Computed values

Within r²SCAN, CuInGeS4 (I-4) (+2% biaxial strain in the (100) plane) is found to have a softest optical mode frequency at q = 0 (negative if unstable) of 81.04 cm-1, a ⟨ε∞⟩ of 6.698 and a direction-averaged n(0) of 2.588.
Ga2AlAs3 (I-4m2) (+1.2% biaxial strain in the (001) plane) was studied in GGA-PBEsol, where its softest optical mode frequency at q = 0 (negative if unstable) equals 73.84 cm-1.
SrRuTeO6 (P312) (at 20 GPa) was studied in vdW-DF2, where its softest optical mode frequency at q = 0 (negative if unstable) equals 66.16 cm-1.
Te2SeSO8 (Cm) (under biaxial strain of +3% in the (010) plane, other dimensions fixed) was studied in r²SCAN, where its softest optical mode frequency at q = 0 (negative if unstable) equals -88.27 cm-1, its ⟨ε∞⟩ equals 4.058 and its direction-averaged n(0) equals 2.014.
Zn4BeS3Te2 (R3m) (+1% equibiaxial strain in (10-10)) was studied in r²SCAN, where its softest optical mode frequency at q = 0 (negative if unstable) equals 35.83 cm-1.
Within HSE12s, Cd3SbClI2 (Pm) is found to have a softest optical mode frequency at q = 0 (negative if unstable) of 24.26 cm-1.
TaAlAg4 (F-43m) was studied in GGA-PBEsol, where its softest optical mode frequency at q = 0 (negative if unstable) equals -71.02 cm-1.
Within MACE-MPA-0 (machine-learned potential), Fe2Pd4CuPt (Cmmm) (at 4 GPa) is found to have a softest optical mode frequency at q = 0 (negative if unstable) of 49.39 cm-1.
fluorite-type PtSn2 (Fm-3m) (-2.4% biaxial strain in the (110) plane) was studied in HSE, where its softest optical mode frequency at q = 0 (negative if unstable) equals 124.1 cm-1.
LiBTiO4 (I-4) was studied in GGA-PBEsol, where its softest optical mode frequency at q = 0 (negative if unstable) equals 197.8 cm-1, its ⟨ε∞⟩ equals 3.593, its mean κ_lat (T = 300 K) equals 5.537 W/m·K, its lattice thermal conductivity perpendicular to the c axis at room temperature equals 5.727 W/m·K, its κL along the c axis at room temperature equals 5.156 W/m·K and its average lattice thermal conductivity of the isotopically pure crystal at room temperature equals 5.588 W/m·K.
Within LDA, CaIrP (calcium iridium phosphide) (P-6m2) is found to have a softest optical mode frequency at q = 0 (negative if unstable) of 150.2 cm-1.
ordered Li2S0.5Se0.5 (P4/mmm) was studied in LDA, where its softest optical mode frequency at q = 0 (negative if unstable) equals 155.8 cm-1.
Within PET-OMat-S (machine-learned potential), GaBP2 (P3m1) is found to have a softest optical mode frequency at q = 0 (negative if unstable) of 65.35 cm-1.
ordered CuAl0.75Ga0.25Ge (I4mm) was studied in GGA-PBEsol, where its softest optical mode frequency at q = 0 (negative if unstable) equals 51.56 cm-1.
Within LDA, Sc3As2 (scandium arsenide) (R-3m) is found to have a softest optical mode frequency at q = 0 (negative if unstable) of 103.7 cm-1.
Within MACE-MPA-0 (machine-learned potential), ordered Mg1.5Zn0.5SiO4 (Cm) (uniaxial strain ε = +1% along [001]) is found to have a softest optical mode frequency at q = 0 (negative if unstable) of 70.91 cm-1.
Within SevenNet-0 (machine-learned potential), intermetallic MnFeCo20Pd2 (Amm2) is found to have a softest optical mode frequency at q = 0 (negative if unstable) of -50.44 cm-1.
La4PdPtAl2 (Pmm2) was studied in PET-OMat-S (machine-learned potential), where its softest optical mode frequency at q = 0 (negative if unstable) equals 27.14 cm-1.
Within GGA-PBEsol, ZrWGe (zirconium tungsten germanide) (P-62m) is found to have a softest optical mode frequency at q = 0 (negative if unstable) of 99.07 cm-1.
Within PET-OMat-S (machine-learned potential), Sc4NiIr3 (I4/mmm) is found to have a softest optical mode frequency at q = 0 (negative if unstable) of 104.0 cm-1.
Within GGA-PBEsol, ordered WSi0.5Ge0.5 (P2/m) is found to have a softest optical mode frequency at q = 0 (negative if unstable) of -125.6 cm-1.
ZnPbF6 (zinc lead fluoride) (R-3) (uniaxial strain ε = +1% along [1-100]) was studied in MACE-MPA-0 (machine-learned potential), where its softest optical mode frequency at q = 0 (negative if unstable) equals 100.3 cm-1.
Within HSE, TaNb5S6 (tantalum niobium sulfide) (P-31m) is found to have a softest optical mode frequency at q = 0 (negative if unstable) of 95.33 cm-1.
ordered Ta0.5Nb0.5Mo4 (Cmmm) (under biaxial strain of +2% in the (001) plane, other dimensions fixed) was studied in GGA-PBEsol, where its softest optical mode frequency at q = 0 (negative if unstable) equals 103.7 cm-1.
Within PET-MAD-S 1.6 (machine-learned potential), Sn3Ge8Si (P3m1) ([11-20]–[0001] shear strain: +6.75%) is found to have a softest optical mode frequency at q = 0 (negative if unstable) of 33.27 cm-1.
Within HSE, intermetallic VRh3 (Pm-3m) (uniaxial strain ε = -0.75% along [111]) is found to have a softest optical mode frequency at q = 0 (negative if unstable) of 120.0 cm-1.
Within EAM (force field), B11 CuTi ([100]–[001] shear strain: +3%) is found to have a softest optical mode frequency at q = 0 (negative if unstable) of 164.7 cm-1.
Within HSE, intermetallic ZnSc2In (Pmmm) is found to have a softest optical mode frequency at q = 0 (negative if unstable) of 114.7 cm-1.
Within MACE-MPA-0 (machine-learned potential), Cd2Cu5O7 (cadmium copper oxide) (R3m) is found to have a softest optical mode frequency at q = 0 (negative if unstable) of 13.72 cm-1.
Within HSE, Re3Si4 (rhenium silicide) (I4/mmm) is found to have a softest optical mode frequency at q = 0 (negative if unstable) of 60.23 cm-1.
Within HSE06+D3(BJ), ordered Ta0.5Nb1.5Se (P4mm) (+3% equibiaxial strain in (001)) is found to have a softest optical mode frequency at q = 0 (negative if unstable) of 62.94 cm-1.
Cu2In3 (P-3m1) was studied in HSE, where its softest optical mode frequency at q = 0 (negative if unstable) equals 67.07 cm-1.